{"compound": "Ag4HfTe4", "space_group": "I-42m", "system": "at 300 K", "method": "r2SCAN+rVV10", "intragranular κ_lat along the a axis (grain size 100 nm) [W/(m·K)]": 0.57, "κ_L ∥ b (within one 100 nm grain) [W/(m·K)]": 0.57, "κ_L along c in a single 100 nm grain [W/(m·K)]": 0.36}
{"compound": "RbLaSe4", "space_group": "No. 125", "system": "temp. 300 K", "method": "r2SCAN+rVV10", "intragranular κ_lat along the a axis (grain size 100 nm) [W/(m·K)]": 1.4, "κ_L ∥ b (within one 100 nm grain) [W/(m·K)]": 1.4, "κ_L along c in a single 100 nm grain [W/(m·K)]": 0.59}
{"compound": "Ca4O3F2", "space_group": "No. 12", "system": "temp. 600 K", "method": "r2SCAN", "intragranular κ_lat along the a axis (grain size 100 nm) [W/(m·K)]": 2.7, "κ_L ∥ b (within one 100 nm grain) [W/(m·K)]": 4.4, "κ_L along c in a single 100 nm grain [W/(m·K)]": 2.8}
{"compound": "Rb2S2", "space_group": "No. 189", "system": "temp. 300 K", "method": "r2SCAN+rVV10", "intragranular κ_lat along the a axis (grain size 100 nm) [W/(m·K)]": 0.95, "κ_L ∥ b (within one 100 nm grain) [W/(m·K)]": 0.95, "κ_L along c in a single 100 nm grain [W/(m·K)]": 0.81}
{"compound": "perovskite LuCrO3", "system": "temp. 300 K", "method": "r2SCAN+U", "intragranular κ_lat along the a axis (grain size 100 nm) [W/(m·K)]": 4.8, "κ_L ∥ b (within one 100 nm grain) [W/(m·K)]": 4.3, "κ_L along c in a single 100 nm grain [W/(m·K)]": 4.6}
{"compound": "Ba2MgB6O12", "space_group": "No. 148", "system": "temp. 600 K", "method": "r2SCAN", "intragranular κ_lat along the a axis (grain size 100 nm) [W/(m·K)]": 1.6, "κ_L ∥ b (within one 100 nm grain) [W/(m·K)]": 1.6}
{"compound": "GdY15O24", "space_group": "No. 5", "system": "temp. 300 K", "method": "r2SCAN", "intragranular κ_lat along the a axis (grain size 100 nm) [W/(m·K)]": 5.1, "κ_L ∥ b (within one 100 nm grain) [W/(m·K)]": 5.3, "κ_L along c in a single 100 nm grain [W/(m·K)]": 5.3}
{"compound": "SrPtO3", "space_group": "Cmcm", "system": "at 600 K", "method": "r2SCAN", "intragranular κ_lat along the a axis (grain size 100 nm) [W/(m·K)]": 17, "κ_L ∥ b (within one 100 nm grain) [W/(m·K)]": 4.0, "κ_L along c in a single 100 nm grain [W/(m·K)]": 7.5}
{"compound": "CdCrO4", "space_group": "Cmcm", "system": "at 600 K", "method": "r2SCAN", "intragranular κ_lat along the a axis (grain size 100 nm) [W/(m·K)]": 2.1, "κ_L ∥ b (within one 100 nm grain) [W/(m·K)]": 1.1, "κ_L along c in a single 100 nm grain [W/(m·K)]": 1.4}
{"compound": "Al2SnTe", "space_group": "I-42d", "system": "at 600 K", "method": "r2SCAN+rVV10", "intragranular κ_lat along the a axis (grain size 100 nm) [W/(m·K)]": 4.2, "κ_L ∥ b (within one 100 nm grain) [W/(m·K)]": 4.2, "κ_L along c in a single 100 nm grain [W/(m·K)]": 3.5}
{"compound": "Co2InSnO6", "space_group": "R3", "system": "at 600 K", "method": "r2SCAN+U", "intragranular κ_lat along the a axis (grain size 100 nm) [W/(m·K)]": 4.0, "κ_L ∥ b (within one 100 nm grain) [W/(m·K)]": 4.0, "κ_L along c in a single 100 nm grain [W/(m·K)]": 3.7}
{"compound": "P2TeSe6", "space_group": "No. 146", "system": "temp. 300 K", "method": "r2SCAN+rVV10", "intragranular κ_lat along the a axis (grain size 100 nm) [W/(m·K)]": 1.0, "κ_L ∥ b (within one 100 nm grain) [W/(m·K)]": 1.0, "κ_L along c in a single 100 nm grain [W/(m·K)]": 0.40}